Computed values

When LaNiSn2 (Cmcm) (biaxial ε_∥ = +1.6%, (001) plane) is calculated with TASK, the density of states within about 0.2 eV of the Fermi level is 0.398 states/eV per atom.